| compound | space group | system | theory | remark | γ_surf [J/m²] |
|---|---|---|---|---|---|
| tetragonal LiGaSi2N4(110) surface | I-42m | same orientation, cut at a different position | r2SCAN | may be polar | 2.91 |